{"formula": "BrClHf", "sg": "P3m1, no. 156", "xc": "r²SCAN+rVV10", "unit cell volume (6 atoms) [Å³]": 134.2, "volume per atom [Å³]": 22.36}
{"formula": "Cu2SnS3", "sg": "Cc", "xc": "DFT (LDA)", "unit cell volume [Å³]": 456.2, "number of formula units Z": 4}
{"formula": "P4S3Se2", "sg": "C2/c, no. 15", "xc": "rev-vdW-DF2", "unit cell volume [Å³]": 833.5, "number of atoms in the cell": 36, "volume per atom [Å³]": 23.15}
{"formula": "NPtScTi2", "sg": "I4/mcm, no. 140", "xc": "rSCAN", "unit cell volume (20 atoms) [Å³]": 289.3, "volume per atom [Å³]": 14.47}
{"formula": "MoTeSe", "sg": "Pmn21", "xc": "PET-OMat-S (machine-learned potential)", "unit cell volume [Å³]": 130.9, "number of atoms in the cell": 6}
{"formula": "L12 Cu3Pt", "xc": "BEEF-vdW", "unit cell volume [Å³]": 53.05, "number of atoms in the cell": 4, "volume per atom [Å³]": 13.26}
{"formula": "F6FeMo", "sg": "P2/c, no. 13", "xc": "r²SCAN+U", "unit cell volume (Z = 4) [Å³]": 611.5}
{"formula": "B2 CoHf", "sg": "Pm-3m, no. 221", "xc": "DFT (PBEsol)", "unit cell volume (Z = 1) [Å³]": 30.22, "volume per atom [Å³]": 15.11}
{"formula": "antifluorite K2O", "sg": "Fm-3m", "xc": "DFT (PBE)", "unit cell volume [Å³]": 271.8, "number of atoms in the cell": 12}
{"formula": "ZnPd2In", "sg": "P63/mmc", "xc": "GAM", "unit cell volume (Z = 2) [Å³]": 148.8, "volume per atom [Å³]": 18.60}
{"formula": "F2OSb2Sr2Ti2", "sg": "I4/mmm, no. 139", "xc": "DFT (PBEsol)", "unit cell volume (Z = 2) [Å³]": 343.7}
{"formula": "antiperovskite Ca3OSn", "sg": "Pm-3m, no. 221", "xc": "DFT (PBEsol)", "unit cell volume [Å³]": 109.4, "number of formula units Z": 1}
{"formula": "Sr2Co2CuO5", "sg": "Amm2", "xc": "PET-OMat-S (machine-learned potential)", "unit cell volume (Z = 2) [Å³]": 276.9, "volume per atom [Å³]": 13.84}
{"formula": "RbAlSiS4", "sg": "I-4", "xc": "DFT (r2SCAN)", "unit cell volume [Å³]": 383.3, "number of formula units Z": 2}
{"formula": "AlCdInTe4", "sg": "P3m1, no. 156", "xc": "hybrid DFT (HSE06)", "unit cell volume (7 atoms) [Å³]": 244.0}
{"formula": "C4Cl3CoO4Ge", "sg": "R3", "xc": "r²SCAN+D3(BJ)", "unit cell volume (hexagonal axes) [Å³]": 745.0, "number of atoms in the cell": 39}